DFT results

Tl2S3 [Cmc21] | r2SCAN+SOC | r2SCAN band gap with spin-orbit coupling: 0.81 eV
orthorhombic KCuPu₂S₄ [Cmcm] | r²SCAN | maximum integrated spin magnetization within an atomic sphere: 4.70 μ_B
tetragonal Pd₇Ge₂Bi [I4/mmm] | r²SCAN | unscreened free-carrier plasma energy ħω_p: 4.74 eV | smallest principal Drude plasma energy ħω_p: 4.28 eV | energy of the lowest-lying plasmon: 13.27 eV | −ε′/ε″ (633 nm): 0.25 | α_s (opaque sample): 38 % | luminous transmittance of a 10 nm thick film: 24 %
Cr2Al [P-3m1] | r²SCAN | bulk resistivity times mean free path along the axis where the product is largest: 353 ×10⁻¹⁶ Ω m²